First-principles data

At the r2SCAN+rVV10 level, C$_{4}$O$_{2}$SCl$_{4}$ (C2/c) shows a formation energy of -0.23 eV atom⁻¹.
At the DFT (r2SCAN) level, MoCr$_{2}$Si$_{6}$ (C222) shows a Pugh's ductility index (B/G) of 1.28, a speed of sound (longitudinal) of 8.88 km s⁻¹, a transverse elastic wave velocity v$_{t}$ of 5.49 km s⁻¹, a mean sound speed of 6.06 km s⁻¹, a Θ$_{D}$ of 783 K and a glass limit of κ$_{lat}$ of 2.1 W m-1 K-1.
At the DFT (r2SCAN) level, Mn$_{2}$CoZn (P4mm) shows an atomic volume of 13.0 Å³/atom.
At the DFT (r2SCAN) level, FrPb(CO$_{3}$)F (P-6m2) shows a theoretical smallest valence-to-conduction band separation at the same k-point of 4.09 eV, a theoretical band gap including spin-orbit coupling of 3.31 eV and a theoretical lowest direct bandgap including spin-orbit interaction of 3.31 eV.
According to r2SCAN+U+rVV10, NH4NiPO4·6H2O (Pmn21) has an onset of opposite-spin states below the top of the valence band of 0.26 eV and a width of the fully spin-polarized energy window above the CBM of 0.25 eV.
At the PET-MAD-S 1.6 (machine-learned potential) level, Hf$_{4}$Ta$_{2}$NbC$_{7}$ (C2/m) shows a bulk modulus K of 239 GPa.
According to DFT (r2SCAN), LaIrPtSn2 (P4/nmm) has a real part of the dielectric function at 633 nm of -3.5 and an imaginary relative permittivity (2nk) at 633 nm of 12.
At the mBJ level, CdMnSe2 (Cm) (+1.6% biaxial strain in the (001) plane) (remark: doubtful) shows an orientationally averaged effective hole mass (harmonic average) of 0.657 mₑ.
According to DFT (r2SCAN), Na4Sn2Si3O12 (R-3c) has a formation energy of -2.44 eV atom⁻¹.
According to DFT (r2SCAN), Ni$_{2}$RuSe$_{4}$ (P-1) has a shear modulus of 53.2 GPa, an E-modulus of 136 GPa, a ν of 0.28, a mass density of 7.34 g/cm³, a K of 99.3 GPa and a universal elastic anisotropy (A$_{U}$) of 0.61.
At the r2SCAN+rVV10 level, ZrTe$_{5}$ (Cm) shows a Zr 4d PDOS per atom integrated over occupied states of 3.0, an occupied Zr 4d band centre relative to the VBM of -2.53 eV, a Te 5s PDOS per atom integrated over occupied states of 1.9, an occupied Te 5s band centre relative to the VBM of -11.17 eV, a Te 5p PDOS per atom integrated over occupied states of 4.1 and an occupied Te 5p band centre relative to the VBM of -2.85 eV.
According to DFT (r2SCAN), amorphous TaIr (remark: a learned potential made the glass; some cells are partly ordered) has a Kubo-Greenwood dc resistivity at T = 300 K of 208 μΩ cm.